Calculated properties

With r²SCAN+rVV10, we obtain for Nb5Co (P4/mmm) a theoretical band gap of 0.0 eV.
With HSE06, we obtain for Hf2ZrNi3PdAs4 (Pm) a theoretical band gap of 0.0 eV.
Calculations on ordered Rb0.5Na0.5InSi (P4mm, #99) (with the lattice vectors of KNaIn2Si2) with r²SCAN+SOC yield a theoretical band gap of 0.0 eV.
With HSE06, we obtain for the (110) surface of Zr2TaFe (P4mm) (6.6 Å film) a theoretical band gap of 0.0 eV.
With r2SCAN, we obtain for LiCuGe (P4/nmm) a theoretical band gap of 0.0 eV.
Calculations on Rb2In2PbSn (P4mm) (+5.4% shear strain between [001] and [110]) with r²SCAN+rVV10 yield a theoretical band gap of 0.0 eV.
Calculations on Ca3BiP (P4/mbm, #127) with HSE06 yield a theoretical band gap of 0.9 eV.
With v2-sregTM, we obtain for Sc2MnOs2Sn (P-3m1, #164) a theoretical band gap of 0.0 eV.
With r2SCAN, we obtain for LaNpN3 (Imma, #74) a theoretical band gap of 1.0 eV.
With B1WC, we obtain for AgAlSnS4 (I-4, #82) (under biaxial strain of +0.8% in the (001) plane) a theoretical band gap of 2.6 eV.
Calculations on Hf3MoC4 (Pm-3m, #221) with LDA yield a theoretical band gap of 0.0 eV.
Calculations on NiRu3As8 (P2/m, #10) with HSE06 yield a theoretical band gap of 0.0 eV.
With HSE06, we obtain for SrGaH5 (Pnma, #62) a theoretical band gap of 4.6 eV.
With HSE06, we obtain for a random solid solution of Mg0.886Cd0.114Te (F-43m, #216) a theoretical band gap of 3.1 eV.
With HSE06, we obtain for ordered Cd0.5Zn0.5SiP2 (I-4, #82) a theoretical band gap of 2.2 eV.
Calculations on RuAuAl2 (P4/mmm, #123) with r2SCAN yield a theoretical band gap of 0.0 eV.
Calculations on ordered Cs0.5Rb0.5LaO2 (P-6m2, #187) (under biaxial strain of -1.5% in the (0001) plane) with revM11 yield a theoretical band gap of 9.7 eV.
With PBEsol+DMFT, we obtain for Ti2Cr2N3 (I4/mmm, #139) (shear strain of +4.5% between the [110] and [001] directions) a theoretical band gap of 0.0 eV.
Calculations on InF3 (R-3c, #167) (using the r²SCAN-relaxed structure) with B3LYP yield a theoretical band gap of 6.6 eV. Experiment gives it a band gap of 8.2 eV.
With LDA, we obtain for NaMnCl3 (R-3) (+1.5% biaxial strain in the (11-20) plane) a theoretical band gap of 2.0 eV.
With r²SCAN+rVV10, we obtain for BaIr2Sb2 (C2/c, #15) a theoretical band gap of 0.0 eV.
Calculations on Cu2ZnGeS4 (Pmn21, #31) (under an applied pressure of 12 GPa) with PBEsol yield a theoretical band gap of 1.0 eV. In the lab, Cu2ZnGeS4 (orthorhombic, Pmn21) at ambient pressure shows a band gap of 2.04 eV.
With HSE06, we obtain for La6Zn4AlGa (I4/mmm) a theoretical band gap of 0.0 eV.
With LAK, we obtain for half-Heusler MnNiSb (F-43m) a theoretical band gap of 0.0 eV. In the lab, MnNiSb (F-43m) shows a band gap of 0 eV (C1_b half-Heusler, metallic, no gap).